Cl8Cs3NaZn2 [#164]
functional: r2SCAN+rVV10
cell volume per atom: 30.4 Å³/atom